Computed values

As5In6N (space group Cm, monoclinic), tin incorporated on the arsenic sublattice (site 2 of 3), site fraction 1/15 / DFT-LDA (remark: doubtful) / net spin magnetic moment per cell: 0.154 μ_B / largest local magnetic moment (spin contribution): 0.043 μ_B
Ag4Br3I (space group I-42m), neutral I vacancy, 32-atom cell / r2SCAN meta-GGA (remark: doubtful: the moment doesn't fit the electron count, so bands are partly filled on this k-mesh) / net spin magnetic moment per cell: 0.500 μ_B / largest local magnetic moment (spin contribution): 0.024 μ_B